DFT results

Calculations on LaYMgO₄ [P-3m1, no. 164] with r2SCAN meta-GGA yield an E_f of -3.44 eV/atom.
Calculations on TaRuS4 [Pmn21] with r²SCAN+rVV10 yield a mean Bader basin volume V_Bader of Ru of 13.3 Å^3, a mean Bader basin volume V_Bader of Ta of 11.5 Å^3 and a mean Bader basin volume V_Bader of S of 22.2 Å^3.
With mBJ, we obtain for stannite Cu₂ZnGeS₄ a theoretical energy gap of 1.16 eV. In the lab, it shows a band gap of 2.25 eV (stannite, 300 K, direct).
Calculations on V2Pt9Ga [P4/mmm] with r2SCAN meta-GGA yield a resistivity × MFP, worst axis of 28.7 ×10⁻¹⁶ Ω m².
Calculations on Ge₇Se₉₃ glass with r²SCAN with HSE06's shift (remark: a learned potential made the glass; this method failed a lab check: Tauc gap, between like materials) yield a theoretical Tauc optical gap of 1.629 eV.
With HSE06+D3, we obtain for PtGa₂SiS₆ [P-1, no. 2] a net spin moment of 0.00 μB/atom.
With DFT (PBEsol), we obtain for AuRhS₂ [R-3m, no. 166] an average volume per atom of 18.5 Å3/atom.
With PET-MAD-S 1.6 (machine-learned potential), we obtain for Y₄Ir₇Pb₆ [Im-3m, no. 229] (+0.5% strain applied along the [001] axis) an elastic strain energy of 0.243 meV/atom and a uniaxial tensile stress (negative in compression) of 0.809 GPa.
Calculations on Ce2ScB6C3 [P6/mmm] with r2SCAN meta-GGA yield a mean Bader basin volume V_Bader of Ce of 17.2 Å^3, a mean Bader basin volume V_Bader of Sc of 9.9 Å^3, a mean Bader basin volume V_Bader of B of 8.0 Å^3 and a mean Bader basin volume V_Bader of C of 13.4 Å^3.
Calculations on the (010) BaCuSbSe₃ surface [P2₁/m, no. 11] (slab thickness = 4.1 Å) with r2SCAN meta-GGA yield a surface formation energy of 0.31 J/m².
Calculations on LiInNb₃Cl₉ [P-1, no. 2] with HSE06 hybrid DFT yield a theoretical Eg (direct) of 1.44 eV and a theoretical SOC-corrected band gap of 1.38 eV.
Calculations on a F_S center in Sc₂O₂S [P6₃/mmc, no. 194] (in the growth regime where the defect forms most readily) with r²SCAN with HSE06 band edges (remark: further charges may be stable) yield an E_form (EF at midgap) of 0.06 eV.
Calculations on Cs2LiInP2 [Ibam] with r²SCAN+rVV10 yield an energy above the convex hull of 0.0 meV/atom, a cohesive energy per atom of 2.81 eV/atom and a mass density of 4.33 g/cm3.
With r²SCAN+U shifted to the HSE06 gap, we obtain for K3ZnMn2F9 [P-3m1] a static refractive index n(0) of 1.48, an electronic contribution to the dielectric constant of 2.18, a refractive index at 589 nm of 1.49, a static electronic birefringence of 0.000, a Δn at 589 nm of 0.000 and a reciprocal dispersive power of 76.
With r²SCAN+SOC, we obtain for holes in the valence band of kappa-Al₂O₃ (remark: The holes are so heavy that they may hop rather than move in bands, which the calculation assumes) a 300 K Seebeck coefficient when doped to 1e+18 carriers per cubic centimeter of 793 uV/K, a 300 K Seebeck coefficient when doped to 1e+19 carriers per cubic centimeter of 594 uV/K, a 300 K Seebeck coefficient when doped to 1e+20 carriers per cubic centimeter of 397 uV/K and a 300 K Seebeck coefficient when doped to 1e+21 carriers per cubic centimeter of 203 uV/K.
Calculations on Ni on V's site in SrVO2(SeO3)F [Pbca] with r²SCAN with HSE06 band edges (remark: further charges may be stable) yield an E(+3/+1) - E_VBM of 0.34 eV, an E_CBM - E(+3/+1) of 4.15 eV, an E(+1/0) - E_VBM of 1.66 eV, a donor ionization energy (+1/0) of 2.83 eV, an acceptor ionization energy (0/-1) of 2.86 eV and an E_CBM - E(0/-1) of 1.62 eV.
With r2SCAN meta-GGA, we obtain for defect chalcopyrite CdGa2S4 [I-4] (at 300 K) a phonon thermal conductivity (κph) of 7.3 W/(m·K), a κL (isotopically pure) of 7.5 W/(m·K), a polycrystalline lattice thermal conductivity (100 nm grain size) of 3.3 W/(m·K), a lattice thermal diffusivity of 4.5 mm²/s, a heat capacity at constant volume (Cv) of 1.63 MJ/(m³ K) and a specific-heat-weighted anharmonic phonon linewidth in percent of frequency of 1.0.
With r2SCAN meta-GGA, we obtain for La₃Pt₄In₂Ge₂ [P-3m1, no. 164] a theoretical SOC-corrected band gap of 0.00 eV.
With r²SCAN+rVV10, we obtain for C₁₆H₁₄FeN₂O₄S [P-1, no. 2] an average volume per atom of 10.2 Å3/atom.
Calculations on a Ti_Bi[0] center in TiBiSe₂ [P-6m2, no. 187] (36-atom host supercell, chemical potentials taken from the elemental phases) with GAM (remark: doubtful: it includes the strain energy of another functional's geometry) yield a defect formation energy of 0.19 eV.
With r2SCAN meta-GGA, we obtain for HfPt7 [I4/mmm] an interband contribution to ε2 at 0.5 eV of 90, an interband contribution to ε2 at 0.75 eV of 85, an interband contribution to ε2 at 1 eV of 56, an interband contribution to ε2 at 1.25 eV of 46, an interband contribution to ε2 at 1.5 eV of 41 and an interband contribution to ε2 at 2 eV of 30.
Calculations on ScCu4Si2 [R-3m] with r2SCAN meta-GGA yield a Sc-3d N(EF) per eV per Sc atom of 0.74, a Cu-3d N(EF) per eV per Cu atom of 0.14 and a Si-3p N(EF) per eV per Si atom of 0.49.
With HSE06 with spin-orbit coupling, we obtain for MgSnO₃ [Pbca, no. 61] a theoretical energy gap of 3.18 eV. In the lab, MgSnO3 (phase not stated) shows an optical gap of 3.38 eV (film, direct allowed, spray-deposited from 1:1 Mg:Sn solution, annealed at 500 C, Tauc plot).
With HSE06+SOC, we obtain for n-type conduction in MgZnGe₂O₆ [C2/c, no. 15] a 600 K Seebeck coefficient when doped to 1e+18 carriers per cubic centimeter of -445 uV/K, a 600 K Seebeck coefficient when doped to 1e+19 carriers per cubic centimeter of -252 uV/K and a 600 K Seebeck coefficient when doped to 1e+20 carriers per cubic centimeter of -92 uV/K.
With r²SCAN+rVV10, we obtain for the (11-20) ordered Hg₀.₅Cd₀.₅Te surface [R3m, no. 160] a surface formation energy of 0.31 J/m².
With HSE06 hybrid DFT, we obtain for holes in rock-salt PrN [Fm-3m] a maximum PF/τ at 300 K with a Seebeck coefficient of at least 100 μV/K in magnitude of 36 ×10¹⁰ W/(m K² s).
With DFT (PBEsol), we obtain for TaIrP [Pnma, no. 62] an average volume per atom of 14.2 Å3/atom.
Calculations on the (110) surface of CaZn [Pm-3m] (5.1 Å film) with r2SCAN meta-GGA yield a DOS near EF (about ±0.2 eV) of 0.726 states/eV per atom.
Calculations on CsTl₂TaO₄ [Imm2, no. 44] with r²SCAN+SOC yield a band gap Eg including spin-orbit coupling (r2SCAN) of 3.33 eV.
Calculations on n-type conduction in CaBi₂B₄O₁₀ [P-1, no. 2] with HSE06+SOC yield a 600 K Seebeck coefficient when doped to 1e+18 carriers per cubic centimeter of -705 uV/K, a 600 K Seebeck coefficient when doped to 1e+19 carriers per cubic centimeter of -506 uV/K, a 600 K Seebeck coefficient when doped to 1e+20 carriers per cubic centimeter of -308 uV/K and a 600 K Seebeck coefficient when doped to 1e+21 carriers per cubic centimeter of -104 uV/K.
Calculations on a film of tetragonal Hf₃Ge₂(100) on fcc Cu(100) with r²SCAN+rVV10 yield a work per unit area to separate the interface into two free surfaces of 3.24 J/m², a shortest nearest-neighbor distance across the interface of 2.42 Å and a V_CPD of -1.19 eV.
With r2SCAN meta-GGA, we obtain for BaAg₂S₂ [Pnma, no. 62] an E_f of -1.05 eV/atom.